Calculated properties

crystal	space group	case	method	remark	result	experimental value
NiSi2(111) [Fm-3m]/Mg3Sb2(0001) [P-3m1] stack	-	-	r2SCAN+rVV10	-	shortest distance across 2.72 Å; interface dipole 1.75 eV	-
ZrAg2Fr2Se4	C222	-	r2SCAN+rVV10	-	electrons per atom (filled shells, Ag 4d) 9.8; band centre from the valence band top (filled shells, Ag 4d) -3.40 eV; electrons per atom (filled shells, Zr 4d) 2.9; electrons per atom (filled shells, Se 4p) 4.8; band centre from the valence band top (filled shells, Se 4p) -1.96 eV	-
Li2Sr	P6/mmm	-	SevenNet-0 (machine-learned potential)	-	formation energy 0.04 eV/atom	-
Sr2ZrMoO6	P21/c	-	r2SCAN+U	-	mean spins with what they induce (Mo) 2 μB	-
Fe2AgKI8	P-3	-	r2SCAN+U+rVV10	-	formation energy -0.49 eV/atom	-
NbTaSn2Te4	P-6m2	-	r2SCAN+rVV10	-	states at the Fermi level per eV per atom of its element (Sn 5s) 0.085; states at the Fermi level per eV per atom of its element (Sn 5p) 0.38; states at the Fermi level per eV per atom of its element (Ta 5d) 1.20; states at the Fermi level per eV per atom of its element (Nb 4d) 0.94; states at the Fermi level per eV per atom of its element (Te 5s) 0.010; states at the Fermi level per eV per atom of its element (Te 5p) 0.16	-
AlGa7La2	P-4m2	-	r²SCAN	-	permittivity at 633 nm (ε1) -5.5; permittivity at 633 nm (ε2) 28	-
tvalchrelidzeite (Hg3SbAsS3)	-	-	r2SCAN+rVV10	-	field gradient Vzz (Sb) -24.5 ×10²¹ V/m²; field gradient's asymmetry (Sb) 0.22; quadrupole coupling size (Sb) 322 MHz; highest NQR line (Sb) 95.6 MHz; field gradient Vzz (As) -6.97 ×10²¹ V/m²; field gradient's asymmetry (As) 0.47	-
double perovskite CuSr2TeO6	-	-	r²SCAN	-	electrons per atom (filled shells, Cu 3d) 9.2; band centre from the valence band top (filled shells, Cu 3d) -2.20 eV; electrons per atom (filled shells, Te 5s) 0.7; band centre from the valence band top (filled shells, Te 5s) -9.95 eV; electrons per atom (filled shells, Te 5p) 1.2; band centre from the valence band top (filled shells, Te 5p) -6.03 eV	-
Bi2SeS2 (011)	Immm	S-terminated, with Bi beneath, from the bulk band edges	r2SCAN+rVV10	-	surface ionization energy 5.51 eV	-
PdTlH2Cl8	P-1	-	r2SCAN+rVV10	-	mean Bader charge (Tl) 1.37 e; mean Bader charge (Pd) 0.96 e; mean Bader charge (H) 0.41 e; mean Bader charge (Cl) -0.40 e	-
MnSi (001)	P2_1/c	-	r²SCAN	-	work function 4.35 eV	-
IrRh2Co	I4/mmm	-	r²SCAN	-	resistivity times mean free path along worst axis 10.9 ×10⁻¹⁶ Ω m²	-
15R-SiC (0001)	-	-	r²SCAN	may be polar	surface energy 4.25 J/m2	SiC (phase not stated): mean surface energy 2.8 J/m² (ceramic)
amorphous Al67Si33 oxide	-	-	r2SCAN+rVV10	a learned potential made the glass	density 2.84 g/cm³	-
CO2	Cmce	-	r2SCAN+D3(BJ)	-	median energy of the optical transitions 9.941 eV	-
NbS on 6H-SiC(0001)	-	-	r2SCAN with HSE06 band edges	this method failed its lab check	electron barrier -0.41 eV; hole barrier 3.32 eV	-
AgAl2AsSe2	I-4m2	-	r²SCAN	-	density 4.534 g/cm³; mean distance to the nearest neighbour 2.467 Å; lattice constant a 3.978 Å; lattice constant c 18.27 Å; mean distance from the Al site to its 4 nearest neighbours 2.435 Å	-
Bi6TeO12	R-3	electrons	r2SCAN+SOC	-	Seebeck coefficient at 900 K (doping 1e+18 per cm³) -718 μV/K; Seebeck coefficient at 900 K (doping 1e+19 per cm³) -519 μV/K; Seebeck coefficient at 900 K (doping 1e+20 per cm³) -321 μV/K; Seebeck coefficient at 900 K (doping 1e+21 per cm³) -122 μV/K	-
AgCu4Ti	F-43m	-	r²SCAN	-	formation energy -0.04 eV/atom	-
Hf3MnTe8	R-3m	-	r2SCAN+rVV10	-	resistivity times mean free path along worst axis 105 ×10⁻¹⁶ Ω m²; spin polarisation of current 29 %	-
ReO3-type HfCaF6	-	-	r²SCAN	-	electronic permittivity 1.88; ionic permittivity 3.29; refractive index 1.37; birefringence 0.000; reflectance below the gap 0.024; electronic polarisability 8.30 Å³ per formula unit	-
C-type Y2O3	-	V_O–V_O	PBE0	at or just beyond a band edge in HSE06	transition level above valence band (-1/-3) 6.07 eV; transition level below conduction band (-1/-3) 0.31 eV	-
Tl2NpI2Cl4	C2/m	-	r2SCAN+rVV10	-	nearest neighbours (Np–Cl) 2.59 Å; nearest neighbours (Np–I) 3.02 Å; nearest neighbours (Tl–Cl) 3.32 Å	-
ZrP2O6F2	P-3m1	sheet, 2 layers	vdW-DF2	-	cleavage energy 0.45 J/m2	-
SnAl3IrY3Si	P-6	-	r²SCAN	-	plasma frequency 2.85 eV; rms Fermi velocity 5.11 ×10⁵ m/s; resistivity times mean free path 31.9 ×10⁻¹⁶ Ω m²; lowest plasma frequency 2.70 eV; highest plasma frequency 3.14 eV; resistivity times mean free path along best axis 23.3 ×10⁻¹⁶ Ω m²	-
Ta3N5	Cmcm	-	r²SCAN	-	mean phonon frequency (Ta) 165 cm-1; mean phonon frequency (N) 543 cm-1	-
UAsP (001)	P4/nmm	terminated by a half-occupied layer of As, with U beneath	r²SCAN	-	outer atoms move out from slab middle (As) -0.76 Å	-
Sc2MoGa5	I4mm	-	r²SCAN	-	colour CIELAB (L*) 78; colour CIELAB (a*) -2; colour CIELAB (b*) 0.00; colour CIELAB (C*) 2	-
D022 Al3V	-	Co_V defect, site fraction 1/9	MS-PBEl	-	substitution energy 0.80 eV	-
Bi2TlAl	I-42d	-	LDA	-	density of states within about 0.2 eV of the Fermi level 0.077 states/eV per atom	-
Rb2ClF6	I4/mmm	-	r2SCAN shifted to the HSE06 gap	-	refractive index at 589 nm (across c) 1.63; refractive index at 589 nm (along c) 3.74	-